r2SCAN + spin-orbit coupling gives CaNb4O11 (space group P6_322, hexagonal) a valence-band spin-splitting energy of 0.00 meV and a SOC-induced conduction-band spin splitting of 54 meV. B3LYP predicts that In2GaP2As (space group Cm, monoclinic) has a calculated electronic band gap of 1.39 eV. MACE-MPA-0 (machine-learned potential) gives Pb3Nb2O8 (space group R-3m) a second-order elastic constant C11 of 87.88 GPa, a second-order elastic constant C12 of 61.66 GPa, a second-order elastic constant C13 of 70.86 GPa, a second-order elastic constant C33 of 179.6 GPa, a second-order elastic constant C44 of -3.39 GPa and a Γ-point frequency of the computational cell's topmost phonon branch of 815.9 cm^-1. r²SCAN gives Nb2VZn (space group P4/mmm, tetragonal) a Nb-site Vzz of 4.23 ×10²¹ V/m², a quadrupole asymmetry parameter for niobium of 0.00, an abs(CQ) for Nb of 32.7 MHz, a highest zero-field quadrupole resonance frequency of the Nb nuclei of 5.45 MHz, a V-site Vzz of 1.59 ×10²¹ V/m² and a quadrupole asymmetry parameter for vanadium of 0.00.